1. Zn2TiO4 in I212121: DFT-r2SCAN volume of the unit cell (Z = 4) 302.1 Å³, volume per atom 10.79 Å³
2. SrCa3Rh in Pm-3m, #221: DFT (LDA) conventional cell volume (Z = 1) 166.0 Å³
3. pyrophanite (MnTiO3): rigid-ion Morse (force field) unit cell volume (hexagonal axes, Z = 6) 336.5 Å³
4. BiSCl in P3m1, #156: rVV10 unit-cell volume (3 atoms) 85.26 Å³
5. Hf2Zr4Ga3O3 in P1, #1: DFT-PBEsol unit cell volume 184.7 Å³, number of atoms in the cell 12
6. Rb4NaBi2 in R-3m, #166: r2SCAN+rVV10 unit cell volume (hexagonal axes, Z = 6) 1868 Å³
7. MgZn3Te4 in Cm, #8: DFT-PBE conventional cell volume 492.7 Å³, number of formula units Z 2, volume per atom 30.79 Å³
8. WMnGa4 in P6422, #181: DFT-r2SCAN unit-cell volume 272.2 Å³, number of atoms in the cell 18, volume per atom 15.12 Å³
9. Cu3PSe3S in Pmn21: DFT-r2SCAN conventional cell volume (16 atoms) 312.2 Å³
10. CsCeCdSe3 in Cmcm, #63: DFT-HSE06 unit cell volume (24 atoms) 827.5 Å³
11. TaBeAlSi in I-4m2: DFT-r2SCAN conventional cell volume 107.2 Å³, number of formula units Z 2, volume per atom 13.40 Å³
12. Nb3TiN4 in P-6m2, #187: DFT-PBE unit cell volume (Z = 1) 85.30 Å³, volume per atom 10.66 Å³